Calculated properties

Calculations on Ba2SrCaAu in P4/mmm, tetragonal with DFT-r2SCAN yield a conventional cell volume (Z = 1) of 249.1 Å³.
With GFN1-xTB (tight binding), we obtain for Si (elemental silicon) in Ia-3, cubic a volume of the conventional unit cell of 322.8 Å³ and a number of atoms in the cell of 16.
With optPBE-vdW, we obtain for Zn2GaPN4 in I-4 a cell volume V of 176.1 Å³ and a number of formula units Z of 2.
Calculations on ordered Mg0.25Zn0.75O in Cm, monoclinic with rigid-ion Morse (force field) yield a volume of the unit cell of 187.8 Å³ and a number of atoms in the cell of 16.
With DFT-r2SCAN, we obtain for CuSnSb in F-43m, cubic a volume of the unit cell (12 atoms) of 276.6 Å³ and a volume per atom of 23.05 Å³.
With DFT-PBE, we obtain for ThCr2Si2-type KNi2Se2 a conventional cell volume (Z = 2) of 205.3 Å³.
With DFT-HSE06, we obtain for Na2TaVS4 in P-6, hexagonal a unit cell volume of 404.5 Å³, a number of atoms in the cell of 24 and a volume per atom of 16.85 Å³.
With DFT-HSE06, we obtain for PbGe5Si2 in Pmm2 a volume of the conventional unit cell of 191.8 Å³ and a number of formula units Z of 1.